Computed values

Compound & Symmetry & Method & Result \\
\hline
D022-Ga$_{3}$Ti & I4/mmm & r2SCAN meta-GGA & unit cell volume (8 atoms) 123.5 Å³ \\
trigonal AlGa$_{2}$N$_{2}$As & P3m1 & PET-MAD-S 1.6 (machine-learned potential) & unit cell volume (Z = 2) 170.7 Å³; volume per atom 14.22 Å³ \\
tetragonal NbLa$_{2}$AsO$_{8}$ & I$\bar{4}$m2 & MACE-MPA-0 (machine-learned potential) & unit cell volume (Z = 2) 389.2 Å³ \\
monoclinic NpBa$_{2}$Rb$_{3}$O$_{6}$ & C2/m & r²SCAN+U & volume of the conventional unit cell (24 atoms) 488.9 Å³ \\